DFT results

Compound	Space group	Functional	Result
Hf$_6$Ga$_2$Al	P$\bar{6}$2m	r2SCAN	Hf 5d projected DOS at the Fermi level (states/eV per Hf atom) 0.96; Ga 4s projected DOS at the Fermi level (states/eV per Ga atom) 0.012; Ga 4p projected DOS at the Fermi level (states/eV per Ga atom) 0.20; Al 3p projected DOS at the Fermi level (states/eV per Al atom) 0.28
CsCuCrTeSe2	P21/m	r²SCAN+rVV10	Cu 3d projected DOS at the Fermi level (states/eV per Cu atom) 0.27; Cr 3d projected DOS at the Fermi level (states/eV per Cr atom) 0.20; Te 5s projected DOS at the Fermi level (states/eV per Te atom) 0.009; Te 5p projected DOS at the Fermi level (states/eV per Te atom) 0.60; Se 4p projected DOS at the Fermi level (states/eV per Se atom) 0.22
Mg6IrCu5	Cmmm	r2SCAN	Ir 5d projected DOS at the Fermi level (states/eV per Ir atom) 0.59; Cu 3d projected DOS at the Fermi level (states/eV per Cu atom) 0.070
Ca$_2$Ni$_5$Ga$_4$	Fmmm	r2SCAN	Ca 3d projected DOS at the Fermi level (states/eV per Ca atom) 0.21; Ni 3d projected DOS at the Fermi level (states/eV per Ni atom) 0.44; Ga 4s projected DOS at the Fermi level (states/eV per Ga atom) 0.046; Ga 4p projected DOS at the Fermi level (states/eV per Ga atom) 0.37
Ba$_2$Mg$_{15}$Ag$_2$	R$\bar{3}$m	r2SCAN	Ba 5d projected DOS at the Fermi level (states/eV per Ba atom) 1.31; Ag 4d projected DOS at the Fermi level (states/eV per Ag atom) 0.028
CaNi2Sn	R-3m	r2SCAN	Ca 3d projected DOS at the Fermi level (states/eV per Ca atom) 0.21; Ni 3d projected DOS at the Fermi level (states/eV per Ni atom) 0.62; Sn 5s projected DOS at the Fermi level (states/eV per Sn atom) 0.024; Sn 5p projected DOS at the Fermi level (states/eV per Sn atom) 0.48
Mg$_6$PtIn$_3$	Pnnm	r2SCAN	Pt 5d projected DOS at the Fermi level (states/eV per Pt atom) 0.12; In 5s projected DOS at the Fermi level (states/eV per In atom) 0.095; In 5p projected DOS at the Fermi level (states/eV per In atom) 0.50
Ca$_2$Cu$_4$AsP$_3$	P$\bar{4}$m2	r2SCAN	Ca 3d projected DOS at the Fermi level (states/eV per Ca atom) 0.12; Cu 3d projected DOS at the Fermi level (states/eV per Cu atom) 0.17; As 4s projected DOS at the Fermi level (states/eV per As atom) 0.043; As 4p projected DOS at the Fermi level (states/eV per As atom) 0.42; P 3p projected DOS at the Fermi level (states/eV per P atom) 0.38
Mo2RuAl	Immm	r2SCAN	Mo 4d projected DOS at the Fermi level (states/eV per Mo atom) 0.58; Ru 4d projected DOS at the Fermi level (states/eV per Ru atom) 0.40; Al 3p projected DOS at the Fermi level (states/eV per Al atom) 0.075
Ni7GaBi2As2	I4/mmm	r2SCAN	As 4p projected DOS at the Fermi level (states/eV per As atom) 0.31
Pd$_2$In$_2$Al	P$\bar{3}$m1	r2SCAN	Pd 4d projected DOS at the Fermi level (states/eV per Pd atom) 0.15; In 5s projected DOS at the Fermi level (states/eV per In atom) 0.038; In 5p projected DOS at the Fermi level (states/eV per In atom) 0.22; Al 3p projected DOS at the Fermi level (states/eV per Al atom) 0.25
V$_2$FePt$_9$	P4/mmm	r2SCAN	V 3d projected DOS at the Fermi level (states/eV per V atom) 0.88; Fe 3d projected DOS at the Fermi level (states/eV per Fe atom) 0.73; Pt 5d projected DOS at the Fermi level (states/eV per Pt atom) 0.62